Crystal  Space group  System  Method  Remark  Result
Mo13Nb3  #38  -  PET-MAD-S 1.6 (machine-learned potential)  -  Hill shear modulus 84.39 GPa; E_Hill 216.2 GPa; Poisson's ratio (Voigt–Reuss–Hill average) 0.281; aggregate compressional wave velocity V_P 5.308 km s⁻¹; polycrystalline transverse sound velocity 2.928 km s⁻¹; Debye temperature (elastic) 384.8 K
Ga5Al3P6As2  Cm  Zn substituting for Al (next to 3 As and 1 P), 1 in 6  optB88-vdW  doubtful: it includes the strain energy of another functional's geometry  substitutional energy 1.34 eV
AgInO8W2  #15  -  r2SCAN  -  number of 4d electrons per silver atom in filled states 9.9; band center ε_4d − E_VBM of occupied Ag states -1.27 eV; number of 5s electrons per indium atom in filled states 0.5; band center ε_5s − E_VBM of occupied In states -6.69 eV; number of 5p electrons per indium atom in filled states 0.7; band center ε_5p − E_VBM of occupied In states -5.20 eV
(11-20) Bi2LaY surface  #166  4.5 Å film  r2SCAN  -  average nearest-neighbor distance 3.071 angstrom; separation of the film's two opposite outermost atomic planes 2.606 angstrom; minimum nearest-neighbour distance 3.038 angstrom
Ba3OS2  #15  -  r2SCAN+rVV10 shifted to the HSE06 gap  -  refractive index n at 589 nm for polarisation normal to (100) 2.11; b-axis refractive index at 589 nm 2.12; c-axis refractive index at 589 nm 2.13
GaPS2Se2  #16  -  r2SCAN+rVV10  -  n-type DOS effective mass 2.1 m_e; effective conduction band density of states (300 K) 7.5e+19 cm^-3; CB1–CB2 separation 0.37 eV; hole effective mass 1.4 m_e; density-of-states mass m_d* for holes 1.4 m_e; valence band effective density of states N_v at 300 K 3.9e+19 cm^-3
As2P3SSc6  #12  -  r2SCAN  -  resistivity–mean free path product along the worst axis 38.2 ×10⁻¹⁶ Ω m²
InLa  #123  -  r2SCAN  -  number of 5d electrons per lanthanum atom in filled states 2.2; DOS-weighted average of E − E_F over occupied La 5d states -1.64 eV; number of 4f electrons per lanthanum atom in filled states 0.1; DOS-weighted average of E − E_F over occupied La 4f states -0.95 eV; number of 5s electrons per indium atom in filled states 1.2; DOS-weighted average of E − E_F over occupied In 5s states -5.27 eV
B4MgTi  #191  -  r2SCAN  -  incompressibility 193 GPa
FeMn2Rh3Zr6  #65  -  r2SCAN  doubtful: a missing or small moment may come from starting with too little spin, or none  ΔH_mix relative to Zr2MnRh (P4/mmm) and Zr2FeRh (P4/mmm) 20.85 meV per atom
non-crystalline Al40O60  -  platinum interstitial (Pt_i), mean over sites  HSE06  this method missed its lab check; a learned potential made the glass; often inside a band  vertical level position in the gap measured from E_V, charge change +2 to +3 -1.21 eV; E_c − E_vert(+2→+3) 6.69 eV
AlNbRu2  #225  +1.5% biaxial strain in the (001) plane, other dimensions held  r2SCAN+D3(BJ)  -  calculated E_g 0.00 eV
Ba12FeS20Si3  #6  -  r2SCAN+rVV10  -  formation energy per atom -1.99 eV/atom
Al9Ir3Sr2  #63  -  r2SCAN  metallic, and in good metals electrons carry most of the heat  K/G 1.52; longitudinal sound velocity v_L 5.59 km s⁻¹; transverse sound velocity 3.31 km s⁻¹; average acoustic velocity 3.66 km s⁻¹; Debye temp. 419 K; amorphous limit of the lattice thermal conductivity 1.0 W/mK
(100) CoFeSi2Sr surface  #119  7.9 Å film  PBEsol  -  total magnetic moment per atom 0.13 μB per atom
Co2Ga2La  #139  -  r2SCAN  -  shear modulus G 43.1 GPa; elastic modulus (E) 110 GPa; Poisson ratio (ν) 0.28; theoretical density 7.39 g cm⁻³; incompressibility K 81.6 GPa; Ranganathan–Ostoja-Starzewski anisotropy index 0.24